Computed values

r2SCAN+rVV10 predicts that Li2CaPuCl8 (P-1) has a unit cell volume (12 atoms) of 312.4 Å³.
AM05 predicts that ordered Cd0.75Zn0.25Se (P-43m, no. 215) has a unit cell volume (8 atoms) of 215.9 Å³.
GGA-PBEsol gives InAu2Sb (P4/mmm) a unit cell volume of 89.61 Å³, a number of atoms in the cell of 4 and a volume per atom of 22.40 Å³.
r²SCAN gives Ag5Mg (P-62m, no. 189) a unit cell volume of 104.5 Å³ and a number of atoms in the cell of 6.